Task: estimate the GGA-PBEsol result for CaWF6 (space group Fm-3m) (remark: doubtful: two programs disagree under PBEsol).
Answer: volume of the unit cell 593.6 Å³ and number of atoms in the cell 32

Task: estimate the r²SCAN result for Ga3 In3 N8 Y2 (space group P3m1, no. 156).
Answer: conventional cell volume 234.0 Å³, number of formula units Z 1 and volume per atom 14.62 Å³

Task: estimate the r²SCANh result for baddeleyite-type TiO2 (space group P21/c).
Answer: cell volume 115.1 Å³ and number of formula units Z 4

Task: estimate the LDA result for PbHg4SeTe4 (space group R3m).
Answer: volume of the unit cell (hexagonal axes, Z = 3) 1036 Å³

Q: What does GGA-PBEsol give for ordered Zn0.25Cd0.75S0.25Se0.5Te0.25 (space group Amm2, no. 38)?
A: The unit cell volume is 433.9 Å³ and the number of atoms in the cell is 16.

Task: estimate the GGA-PBEsol result for Al1 As1 Bi1 P1 (space group Cc, no. 9).
Answer: volume of the unit cell (Z = 4) 386.9 Å³

Q: What does r²SCAN give for Li1 S2 Tl1 (space group P-4m2, no. 115)?
A: The cell volume (Z = 1) is 94.29 Å³.

Task: estimate the r²SCAN+rVV10 result for Br2 I1 Tl1 (space group R-3m, no. 166).
Answer: unit cell volume (hexagonal axes) 541.2 Å³ and number of formula units Z 3

Task: estimate the GFN1-xTB (tight binding) result for Ga5AlN6 (space group R3).
Answer: conventional cell volume (hexagonal axes) 462.5 Å³ and number of atoms in the cell 36

Task: estimate the r²SCAN+rVV10 result for ordered Sr0.75Ca0.25Te (space group Cmmm, no. 65).
Answer: unit cell volume 572.2 Å³ and number of atoms in the cell 16

Task: estimate the r²SCAN+U result for F6 K2 Ni1 Pt1 (space group P4/m, no. 83).
Answer: volume of the unit cell 144.7 Å³, number of formula units Z 1 and volume per atom 14.47 Å³

Q: What does PET-MAD-S 1.6 (machine-learned potential) give for sodium lutetium sulfide (space group R-3m, no. 166)?
A: The cell volume (hexagonal axes) is 258.3 Å³ and the number of formula units Z is 3.

Task: estimate the BEEF-vdW result for ordered Hf0.5Ti0.5S2 (space group C2/m, no. 12).
Answer: cell volume (12 atoms) 271.6 Å³ and volume per atom 22.64 Å³

Task: estimate the vdW-DF-C09 result for Mo1 S2 Te2 W1 (space group Cm, no. 8).
Answer: unit cell volume 251.2 Å³ and number of formula units Z 2

Q: What does PET-OMAD-S (machine-learned potential) give for NbPt (space group R-3m)?
A: The volume of the unit cell (hexagonal axes) is 96.48 Å³, the number of formula units Z is 3 and the volume per atom is 16.08 Å³.

Q: What does rVV10 give for Nb1 Pt1 Ta1 Te6 (space group Cm, no. 8)?
A: The cell volume V is 510.4 Å³, the number of formula units Z is 2 and the volume per atom is 28.36 Å³.

Q: What does optB88-vdW give for Ruddlesden-Popper Ba2ZrO4?
A: The conventional cell volume is 243.8 Å³ and the number of formula units Z is 2.

Task: estimate the r²SCAN result for CoAl3O6 (space group R3).
Answer: volume of the unit cell (hexagonal axes) 255.3 Å³ and number of formula units Z 3

Task: estimate the PET-MAD-S 1.6 (machine-learned potential) result for Hg2 Mg3 Se6 Zn1 (space group P3m1, no. 156).
Answer: unit-cell volume (Z = 1) 322.4 Å³

Task: estimate the r²SCAN+D3(BJ)-ATM result for In4AlGaN6 (space group Cm).
Answer: volume of the conventional unit cell (24 atoms) 330.5 Å³

Task: estimate the LDA result for Al8 Ti1 (space group I4/mmm, no. 139).
Answer: cell volume V 281.5 Å³ and number of atoms in the cell 18

Q: What does r²SCAN give for Ca1 N2 Zr1 (space group R-3m, no. 166)?
A: The volume of the unit cell (hexagonal axes, 12 atoms) is 159.4 Å³.

Q: What does r²SCAN give for Ac1 O4 Rb1 Ti1 (space group P2_1/c, no. 14)?
A: The conventional cell volume (28 atoms) is 469.6 Å³.

Q: What does PET-OMAD-S (machine-learned potential) give for LaScMo10 (space group I4/mmm)?
A: The unit cell volume (Z = 2) is 398.5 Å³.